Calculated properties

La₈CoIr₃ (R-3m, rhombohedral) was studied in r2SCAN+rVV10, where its density equals 7.89 g/cm3.
Within GGA-PBEsol, MnRu₂Co (I4/mmm, tetragonal) (remark: not the ground state) is found to have a density of 11.01 g/cm3, a ⟨dNN⟩ of 2.552 Å, a cell parameter a of 3.659 Å, a c lattice constant of 7.117 Å and a ⟨dNN⟩ (Ru site, 12-fold coordination) of 2.564 Å.
FeSn4 (P4/mmm) was studied in r²SCAN, where its density equals 7.29 g/cm3, its energy above the lowest-energy combination of other phases equals 136 meV per atom, its energy of cohesion equals 3.41 eV atom⁻¹ and its DOS at the Fermi level equals 0.35 per eV per atom.
Within r²SCAN, Y11VB18O3 (P3m1) is found to have a density of 5.35 g/cm3, an energy above the lowest-energy combination of other phases of 60 meV per atom, an energy of cohesion of 6.22 eV atom⁻¹ and a DOS at the Fermi level of 0.30 per eV per atom.
Sn₂B₂O₇ (C2/m, monoclinic) was studied in r²SCAN, where its density equals 5.71 g/cm3, its energy above the lowest-energy combination of other phases equals 100 meV per atom and its energy of cohesion equals 5.60 eV atom⁻¹.
WSeS (Pnma, orthorhombic) was studied in r2SCAN+rVV10, where its density equals 8.35 g/cm3, its energy above the lowest-energy combination of other phases equals 2 meV per atom and its energy of cohesion equals 5.49 eV atom⁻¹.
Within r²SCAN, HfNbNi₂ (C2/m, monoclinic) is found to have a density of 10.60 g/cm3, an energy above the lowest-energy combination of other phases of 78 meV per atom, an energy of cohesion of 5.82 eV atom⁻¹ and a DOS at the Fermi level of 0.74 per eV per atom.
Within r²SCAN, glassy Co-Fe-Nb-P (30 at.% Fe, 11 at.% Nb and 11 at.% P, balance Co) (remark: a learned potential made the glass) is found to have a density of 8.10 g/cm3.
Hf2ZnSi2As2 (P-4m2) was studied in GGA-PBEsol, where its density equals 8.46 g/cm3, its energy above the lowest-energy combination of other phases equals 22 meV per atom and its DOS at the Fermi level equals 0.22 per eV per atom.
LaCuTe₂ (Pnma, orthorhombic) was studied in r2SCAN+rVV10, where its density equals 6.08 g/cm3, its energy above the lowest-energy combination of other phases equals 120 meV per atom and its energy of cohesion equals 4.43 eV atom⁻¹.
ZrSnTe₄ (P2/m, monoclinic) was studied in r²SCAN, where its density equals 5.86 g/cm3, its energy above the lowest-energy combination of other phases equals 80 meV per atom, its energy of cohesion equals 3.56 eV atom⁻¹ and its DOS at the Fermi level equals 0.35 per eV per atom.
LiPmTe₂ (R-3m, rhombohedral) was studied in HSE, where its density equals 5.65 g/cm3 and its energy above the lowest-energy combination of other phases equals -8 meV per atom.
Ba2CrMn3P4 (P42/mcm) was studied in r²SCAN, where its density equals 4.85 g/cm3, its energy above the lowest-energy combination of other phases equals 11 meV per atom, its energy of cohesion equals 4.07 eV atom⁻¹ and its DOS at the Fermi level equals 0.25 per eV per atom.
Within r²SCAN, Hf3ZnCd2Ga6 (C2/m) is found to have a density of 9.918 g/cm3, a ⟨dNN⟩ of 2.847 Å, a cell parameter a of 9.925 Å, a length of lattice vector b of 5.906 Å, a c lattice constant of 7.113 Å and an interaxial angle β in the conventional cell of 92.48 °.
Within r²SCAN, BeZnSe2 (Pmn21) is found to have a density of 4.867 g/cm3, a ⟨dNN⟩ of 2.281 Å, a cell parameter a of 3.817 Å, a length of lattice vector b of 7.678 Å, a c lattice constant of 5.410 Å and a ⟨dNN⟩ (Be site, 4-fold coordination) of 2.262 Å.
glassy Fe-Co-B-W (20 at.% Co, 18 at.% B and 14 at.% W, balance Fe) was studied in r²SCAN (remark: a learned potential made the glass), where its density equals 9.953 g/cm3, its mean coordination number ⟨r⟩ equals 12.187, its mean nearest-neighbour bond distance equals 2.507 Å and its E_form equals 0.109 eV atom⁻¹.
Within r2SCAN+rVV10, titanium bismuth niobium oxide glass (Ti₀.₇₆Bi₀.₁₂Nb₀.₁₂O₂) (remark: a learned potential made the glass) is found to have a density of 4.803 g/cm3, a Young's modulus E of 109 GPa, an average cation coordination of 5.83, a mean nearest-neighbour bond distance of 2.003 Å and an E_form of -3.05 eV atom⁻¹.
Within r²SCAN, Mg₂Pd₄Zn₃ (C2/m, monoclinic) is found to have a density of 8.40 g/cm3.
Mn₃Al₆C₂ (I4/mmm, tetragonal) was studied in r²SCAN, where its density equals 4.23 g/cm3, its energy of cohesion equals 4.36 eV atom⁻¹ and its DOS at the Fermi level equals 0.377 per eV per atom.
Within r²SCAN, TbFe₂SiC (Cmcm, orthorhombic) is found to have a density of 7.58 g/cm3, an energy above the lowest-energy combination of other phases of -16 meV per atom and a DOS at the Fermi level of 0.35 per eV per atom.
Within r²SCAN, double perovskite LiLa₂SbO₆ is found to have a density of 6.48 g/cm3, an energy above the lowest-energy combination of other phases of -11 meV per atom and an energy of cohesion of 5.77 eV atom⁻¹.
Within r²SCAN, TiSn₂O₄ (P4₂/mbc, tetragonal) is found to have a density of 5.37 g/cm3, an energy above the lowest-energy combination of other phases of 18 meV per atom and an energy of cohesion of 5.40 eV atom⁻¹.
La₂YCuO₅ (P2₁/m, monoclinic) was studied in r²SCAN, where its density equals 5.47 g/cm3, its energy above the lowest-energy combination of other phases equals 69 meV per atom and its energy of cohesion equals 6.49 eV atom⁻¹.
Within r²SCAN, CsVO3 (Pbcm) is found to have a density of 3.97 g/cm3, an energy above the lowest-energy combination of other phases of -24 meV per atom and an energy of cohesion of 5.33 eV atom⁻¹.
La₅Cu₆ (Cmmm, orthorhombic) was studied in r²SCAN, where its density equals 6.79 g/cm3, its energy above the lowest-energy combination of other phases equals 16 meV per atom, its energy of cohesion equals 4.07 eV atom⁻¹ and its DOS at the Fermi level equals 0.74 per eV per atom.
Within r²SCAN, Cs2Co2O5 (Cmcm) is found to have a density of 3.87 g/cm3, an energy above the lowest-energy combination of other phases of 83 meV per atom and an energy of cohesion of 4.11 eV atom⁻¹.
Sn2Pt2S6TeSe (Cm) was studied in r2SCAN+D3(BJ), where its density equals 6.362 g/cm3, its ⟨dNN⟩ equals 2.522 Å, its cell parameter a equals 23.71 Å, its length of lattice vector b equals 3.681 Å, its c lattice constant equals 6.373 Å and its interaxial angle β in the conventional cell equals 105.6 °.
Hf₁₀In₃Sb₃ (Fmm2, orthorhombic) was studied in r2SCAN+rVV10, where its density equals 12.11 g/cm3, its energy above the lowest-energy combination of other phases equals -2 meV per atom, its energy of cohesion equals 5.65 eV atom⁻¹ and its DOS at the Fermi level equals 0.52 per eV per atom.
Within r²SCAN, Mn₂NiBe (P4/nmm, tetragonal) (without spin polarization) is found to have a density of 7.49 g/cm3, an energy of cohesion of 3.60 eV atom⁻¹ and a DOS at the Fermi level of 0.964 per eV per atom.
Ag₃RhF₇ (Cm, monoclinic) was studied in r²SCAN, where its density equals 6.06 g/cm3.
Sc₂Ge₅ (Imma, orthorhombic) was studied in r²SCAN, where its density equals 5.20 g/cm3, its energy above the lowest-energy combination of other phases equals 27 meV per atom, its energy of cohesion equals 4.41 eV atom⁻¹ and its DOS at the Fermi level equals 0.30 per eV per atom.
Within r²SCAN, UCu2P2 (P-3m1) is found to have a density of 8.40 g/cm3.